Calculated properties

## In3BiSe (P21/m)
r²SCAN+rVV10 results
Fermi-level DOS including spin-orbit effects: 0.03 per eV per atom

## Tl₂Si₂O₅ (Pbcn, orthorhombic)
r²SCAN, without spin-orbit coupling, over all directions results
electron effective mass m*: 0.63 m0

## AtCl3 (Cmc21), +5.4% shear strain between [100] and [001]
r²SCAN+D3(BJ) results
lowest optical phonon frequency at Γ (imaginary shown as negative): 27.69 1/cm

## beta-Zn₂P₂O₇ (C2/m, monoclinic), N at the O position (N_O), 2c position, (x, y, z) = (0, 0, 0.5)
r²SCAN with HSE06 band edges results
donor ionization energy (0/+1): 5.77 eV
acceptor ionization energy (−1/0): 1.83 eV
trap depth E_c − E_t (−1/0): 4.10 eV

## Al₀.₆Si₀.₂₁B₀.₁₉O₁.₃₃N₀.₁₈ glass
r²SCAN+rVV10 results
remark: a learned potential made the glass
density (d): 2.796 g/cc
Young's modulus: 122.781 GPa
mean cationic coordination number ⟨CN⟩: 4.127
average distance between bonded atoms: 1.725 Å
formation energy: -2.761 eV atom⁻¹

## bismuth scandium oxide BiScO₃ (R3c, rhombohedral), vacant Bi site (Va_Bi), defect formation energy minimized over growth conditions
r²SCAN with HSE06 band edges results
formation energy (charge +1, Fermi level at VBM): 4.06 eV
formation energy (charge -3, Fermi level at VBM): 7.01 eV

## hafnium platinum aluminum silicide Hf₃PtAl₃Si₂ (P6̄2m, hexagonal)
r2SCAN meta-GGA results
E_form: -0.75 eV atom⁻¹

## cubic BP, Te at the B position (Te_B), 1 out of 27
r²SCAN-L results
remark: doubtful: it includes the strain energy of another functional's geometry
substitutional energy: 8.12 eV

## SrYON (Pbcm, orthorhombic)
r2SCAN meta-GGA results
electron effective mass along the b axis: 0.35 m0
a-axis electron effective mass: 0.46 m0
electron effective mass along c: 0.56 m0

## Cs₄K₂CuSi₂O₈ (P4₂/mnm, tetragonal)
r2SCAN meta-GGA results
hull distance: 0.0 meV/atom
crystal binding energy relative to isolated atoms: 4.54 eV atom⁻¹
theoretical density: 4.26 g/cc

## HfVSi₂O₇ (C2, monoclinic), under 4.5 GPa pressure
GGA-PBEsol results
lowest optical phonon frequency at Γ (imaginary shown as negative): 110.8 1/cm

## Co4Si3Ge5 (P-43m)
GGA-PBEsol results
B_0: 150 GPa

## PrPtSb (P63mc)
r2SCAN meta-GGA results
Pr 5d orbital occupancy per atom: 2.1
occupied Pr 5d band centre relative to E_F: -2.93 eV
Pt 5d orbital occupancy per atom: 9.1
occupied Pt 5d band centre relative to E_F: -3.53 eV
Sb 5s orbital occupancy per atom: 1.5
occupied Sb 5s band centre relative to E_F: -10.32 eV

## potassium sodium phosphide K₂NaP (R3m, rhombohedral)
r2SCAN meta-GGA results
B_0: 13 GPa

## CaSn2S5 (Pmmn)
r²SCAN+rVV10 results
a-axis hole effective mass: 0.73 m0
m_h* along b: 1.2 m0
hole effective mass along [001]: 4.1 m0

## Cu₂CdSiSe₂S₂ (C2, monoclinic)
r2SCAN meta-GGA results
maximum longitudinal piezoelectric coefficient e_33*: 0.25 C/m²
max. longitudinal piezo coefficient d: 3.1 pC/N
maximum piezoelectric strain constant in shear: 6.7 pC/N
absolute hydrostatic piezoelectric constant d_h: 0.3 pC/N
maximum g_33 over all directions: 33.7 mV m/N
maximum k_t²: 0.5 %

## intermetallic Nb₂Ru₃Al (110) surface (P4/mmm, tetragonal), 4.4-Å-thick slab
HSE06 hybrid DFT results
calculated band gap: 0.00 eV

## CaZrO₃/PbTiO₃ heterojunction on CaZrO₃(001)
a dielectric-dependent hybrid + spin-orbit coupling results
remark: this method failed a lab check: barrier for electrons
conduction band step from CaZrO₃ to PbTiO₃: -2.281 eV

## intermetallic ScZrGa₂ (Amm2, orthorhombic)
r2SCAN meta-GGA results
absorption cross section per unit volume of a small sphere in water from 400 to 700 nm: 18 μm²/μm³
absorption cross section per unit volume of a small sphere in water from 700 to 1350 nm: 6.9 μm²/μm³

## sodium aluminum chromium oxide Na₂AlCrO₄ (P2/m, monoclinic)
r²SCAN+U shifted to the HSE06 gap results
direct optical absorption onset E_onset at 1 μm⁻¹: 5.54 eV
calculated absorption onset energy minus bandgap: 0.37 eV
direct optical absorption onset E_onset at 10 μm⁻¹: 6.30 eV
α at 589 nm (direct transitions only): 0.00 per μm
theoretical maximum power conversion efficiency of a 0.5 μm thick solar cell from direct absorption: 0.0 %

## orthorhombic PtSi(101) contact to hexagonal CaAgP(101̄0)
r²SCAN+rVV10 with HSE06 band edges results
remark: this method failed a lab check: a barrier's change between two metals on one substrate
n-type Schottky barrier height: 0.14 eV
p-type Schottky barrier height: 0.00 eV

## intermetallic ZrPd₈Bi₂ (P1̄, triclinic)
r2SCAN meta-GGA results
D(E_F): 0.45 per eV per atom

## YRhO3 (Cmcm)
r2SCAN meta-GGA results
hull distance: 30 meV/atom
crystal binding energy relative to isolated atoms: 6.03 eV atom⁻¹
theoretical density: 7.14 g/cc

## LiClO₄·H₂O (C2/c, monoclinic)
r2SCAN meta-GGA results
C11: 47.5 GPa
C12: 20.0 GPa
C13: 13.3 GPa
C22: 59.3 GPa
C23: 19.1 GPa
C33: 52.3 GPa

## ordered Ga₀.₇₅Al₀.₂₅N (Cm, monoclinic), N-on-Ga antisite defect (N_Ga), Wyck. 2a, frac. coords. 0 0 0, most defect-favoring growth limit
r²SCAN with HSE06 band edges results
midgap formation energy: 8.75 eV

## intermetallic Ti₃Pd₂PtIn₃ (P6̄2m, hexagonal)
v2-sregTM results
density of states within about 0.2 eV of the Fermi energy: 0.523 states/eV per atom
spin polarization around the Fermi energy: 7.96 %
highest spin magnetic moment among all atomic sites: 0.423 μB

## intermetallic U₂Co₂Al (Immm, orthorhombic)
r2SCAN meta-GGA results
net spin moment: 0.00 μB per atom

## Hf4CuGa (P4/mcc)
r2SCAN meta-GGA results
E_form: -0.26 eV atom⁻¹

## D022 VAl₃ (I4/mmm, tetragonal), Al 2p3/2 photoelectron line
HSE06 hybrid DFT results
binding energy below the Fermi energy: 72.51 eV

## AgGaSiS₄ (I4̄, tetragonal), N at the S position (N_S)
r²SCAN with HSE06 band edges results
remark: further charges may be stable
emission FWHM at 300 K for electron capture in charge state 0: 0.40 eV

## BiAsTeSe₂ (R3m, rhombohedral), conduction electrons
HSE06 + spin-orbit coupling results
thermoelectric power at 600 K and a carrier density of 1e+18 cm⁻³: -220 uV/K
thermoelectric power at 600 K and a carrier density of 1e+19 cm⁻³: -171 uV/K
thermoelectric power at 600 K and a carrier density of 1e+20 cm⁻³: -93 uV/K

## intermetallic LaMgNi₂ (210) surface (Pnma, orthorhombic), nonmagnetic calculation
r2SCAN meta-GGA results
surface formation energy: 1.07 J/m^2